Crystal, Space group, Theory, Result
eta-W6Co6C, -, r²SCAN, saturation magnetization 0.69 T; spin polarization at the Fermi level -29 %
Pnma CaZrO3(100) on I-42d CuInS2(110), -, r²SCAN+rVV10, work of separation W_sep 1.13 J m-2; minimum interfacial distance 2.13 Å; potential step due to the interface dipole -0.589 eV
Co5Al, Cmmm, GGA-PBEsol, electron-phonon coupling strength in the minority spin channel 0.99; transport EPC parameter in the minority spin channel 1.08
RbNa2YCl6, #146, LDA, effective mass of electrons 4.00 m0